Simulation summary

## Ag$_3$AsF$_8$ in C222
r²SCAN+rVV10 shifted to the HSE06 gap results
direct absorption edge (α = 1 μm⁻¹): 3.32 eV
calculated absorption edge offset above E$_g$: 0.20 eV
direct absorption edge (α = 10 μm⁻¹): 5.46 eV
coefficient of direct absorption for 589 nm light: 0.00 per μm
limiting efficiency of a 0.5-micrometre-thick solar cell based on the direct absorption spectrum: 2.2 %

## Co$_3$YO$_6$ in P2$_1$/c
DFT (r2SCAN) results
net spin moment: 0.00 Bohr magnetons per atom

## ZnPt$_8$Rh$_2$ in C2/m
DFT (r2SCAN) results
volume dependence of the magnetic moment, ∂ln m/∂ln V: 21.1
bulk modulus: 248 GPa

## Zr2PtSi in Amm2
DFT (r2SCAN) results
bare intraband plasma frequency ħω_p: 3.94 eV
minimum unscreened ħω_p over polarizations: 2.87 eV
lowest volume plasmon energy E$_p$: 16.74 eV
solar-weighted absorptance of an optically thick sample: 44 %
light transmittance τ$_v$ of a 10 nm layer: 24 %
width of the hyperbolic frequency range: 0.00 eV

## C$_{18}$H$_{10}$BF$_2$N$_3$ in P$\bar{1}$
r²SCAN+rVV10 shifted to the HSE06 gap results
calculated absorption edge offset above E$_g$: 0.00 eV
direct absorption edge (α = 10 μm⁻¹): 2.08 eV
limiting efficiency of a 0.5-micrometre-thick solar cell based on the direct absorption spectrum: 20.9 %

## AuPtIrTi in Pmmm
PET-OMat-S (machine-learned potential) results
volume per atom: 15.6 A^3/atom

## Ti$_4$La$_2$LiNaO$_{12}$ in P1
DFT (r2SCAN) results
E_above_hull: 31 meV/atom
cohesive energy E$_c$: 6.49 eV per atom
ρ$_{calc}$: 4.96 g/cm^3

## dicalcium stannate (Ca$_2$SnO$_4$) in Pbam, ion: Cu, by: interstitial, directions: 1
a learned potential (on structures that it relaxed and DFT didn't) results
MLFF-predicted migration energy E$_m$ of Cu_i along the easiest route: 0.384 eV

## CdHg$_4$Te$_5$ in Ima2
r²SCAN+rVV10 results
ΔE$_f$: -0.16 eV per atom

## InLaSr in P3m1
DFT (r2SCAN) results
real part of the dielectric function at 633 nm: -2.9
dielectric loss factor ε″ at 633 nm wavelength: 15

## Fe$_2$La$_3$P$_2$N$_3$ in I4/mmm
hybrid DFT (HSE06) results
magnitude of the largest Fe magnetic moment within atomic spheres: 2.19 Bohr magnetons

## RhCoZr$_2$ in Pmn2$_1$
DFT (r2SCAN) results
net spin moment: 0.00 Bohr magnetons per atom

## Au$_2$Pt$_7$Y$_3$ in R$\bar{3}$m
DFT (r2SCAN) results
N(E$_F$): 0.54 per eV per atom

## calcite-type ScBO3 in R-3c, F on O's site
r²SCAN with HSE06 band edges results
number of unpaired spins in charge state +1: 0.00
number of unpaired spins in charge state 0: 1
number of unpaired spins in charge state -1: 0.00

## Nb$_2$P$_4$O$_{15}$ in P2$_1$, C incorporated on the O sublattice (C$_\text{O}$), site at 0.48 0.77 0.72, multiplicity 2, Wyckoff letter a
hybrid DFT (HSE06) results
(2+/+) level relative to the valence band maximum: 2.40 eV
(2+/+) level's depth below the conduction band minimum: 2.94 eV
(+/0) level relative to the valence band maximum: 3.53 eV
(+/0) level's depth below the conduction band minimum: 1.81 eV

## ZnVO3 in Pnma
r²SCAN+U results
max. atomic-sphere spin moment m$_s$: 0.80 Bohr magnetons
splitting between spin-up and spin-down bands averaged over the top 1 eV of filled states: 0.016 eV
splitting between spin-up and spin-down bands averaged over the bottom 1 eV of empty states: 0.009 eV
stabilization energy of the best altermagnetic state over the best competing magnetic state: 5.9 meV per magnetic atom